First-principles data

Within r2SCAN, Sc₂HfNiIr₂Al₃ [Amm2] is found to have a hull distance of 60 meV/atom, an energy of cohesion of 5.79 eV per atom, a DOS(EF) of 0.60 per eV per atom, a Sommerfeld constant without mass enhancement of 12.60 mJ/(mol K²), a D_calc of 8.86 g/cm3 and an energy of formation including the spin-orbit interaction of -0.883 eV per atom.
Within r2SCAN+rVV10, a-In-Zn-O (cation ratio In:Zn = 54:46) (remark: a learned potential made the glass) is found to have a vibrational entropy at 300 K of 2.80 k_B per atom and an energy of zero-point motion of 58.1 meV/atom.
Within PBEsol+DMFT, CsCl-type RhGa is found to have a Sommerfeld coefficient γ of 1.580 mJ/(mol K²).
Ca2Rh3ZnAs4 [P-4m2] was studied in r2SCAN, where its hull distance equals 128 meV/atom, its energy of cohesion equals 4.09 eV per atom, its DOS(EF) equals 0.51 per eV per atom, its Sommerfeld constant without mass enhancement equals 11.9 mJ/(mol K²) and its D_calc equals 6.83 g/cm3.
Within r2SCAN, ZrTiSn [P-62m] is found to have a hull distance of 31 meV/atom, an energy of cohesion of 5.05 eV per atom, a DOS(EF) of 0.63 per eV per atom, a Sommerfeld constant without mass enhancement of 4.44 mJ/(mol K²), a D_calc of 6.83 g/cm3 and an energy of formation including the spin-orbit interaction of -0.502 eV per atom.
Within r2SCAN, LaMg₂AgAu₄ [R3̄m] is found to have a hull distance of 93 meV/atom, an energy of cohesion of 3.56 eV per atom, a DOS(EF) of 0.41 per eV per atom, a Sommerfeld constant without mass enhancement of 7.76 mJ/(mol K²), a D_calc of 10.79 g/cm3 and an energy of formation including the spin-orbit interaction of -0.576 eV per atom.
La₃Ni₂Sn₂ [Immm] was studied in r2SCAN, where its hull distance equals 91 meV/atom, its energy of cohesion equals 4.55 eV per atom, its DOS(EF) equals 0.76 per eV per atom, its Sommerfeld constant without mass enhancement equals 12.46 mJ/(mol K²), its D_calc equals 6.82 g/cm3 and its energy of formation including the spin-orbit interaction equals -0.605 eV per atom.
TaPdTe₃S [P3m1] was studied in PBEsol+DMFT, where its Sommerfeld coefficient γ equals 11.370 mJ/(mol K²).
Within PBEsol, CaPdBi [F4̄3m] is found to have a lowest zone-centre optic mode frequency (negative when imaginary) of 102.0 cm^-1, an average linear thermal expansion coefficient at 300 K of 15.77 ppm/°C, an overall Grueneisen parameter (T = 300 K) of 1.883, a constant-pressure heat capacity (Cp) at 300 K of 75.96 J/(mol K) and a S(298.15 K) of 129.60 J/(mol K).
Within r2SCAN, Y₆PN₂S₃ [C2/m] is found to have a hull distance of 65 meV/atom, an energy of cohesion of 5.94 eV per atom, a DOS(EF) of 0.28 per eV per atom, a Sommerfeld constant without mass enhancement of 7.9 mJ/(mol K²) and a D_calc of 4.95 g/cm3.
Ti4CuTe8 [F-43m] was studied in PBEsol+DMFT, where its Sommerfeld coefficient γ equals 26.53 mJ/(mol K²).
Within r2SCAN, LuCu₆O₈Br [Fm3̄m] is found to have a hull distance of 0.0 meV/atom, an energy of cohesion of 4.50 eV per atom, a DOS(EF) of 0.12 per eV per atom, a Sommerfeld constant without mass enhancement of 4.6 mJ/(mol K²) and a D_calc of 6.60 g/cm3.
an amorphous solid of 55.4% SiO2, 44.6% CaO by moles was studied in r2SCAN+rVV10 (remark: a learned potential made the glass), where its vibrational entropy at 300 K equals 2.06 k_B per atom and its energy of zero-point motion equals 87.0 meV/atom.
Within PBEsol+DMFT, RhIr₃ [Cmmm] is found to have a Sommerfeld coefficient γ of 10.456 mJ/(mol K²).
Within r2SCAN, VWCoIr [Pmmm] is found to have a hull distance of 117 meV/atom, an energy of cohesion of 6.31 eV per atom, a DOS(EF) of 0.75 per eV per atom, a Sommerfeld constant without mass enhancement of 7.12 mJ/(mol K²), a D_calc of 15.11 g/cm3 and an energy of formation including the spin-orbit interaction of -0.187 eV per atom.
FePdPtCu [I-4m2] was studied in r2SCAN, where its hull distance equals 0.0 meV/atom, its energy of cohesion equals 4.84 eV per atom, its DOS(EF) equals 0.40 per eV per atom, its Sommerfeld constant without mass enhancement equals 3.72 mJ/(mol K²), its D_calc equals 12.86 g/cm3 and its energy of formation including the spin-orbit interaction equals -0.248 eV per atom.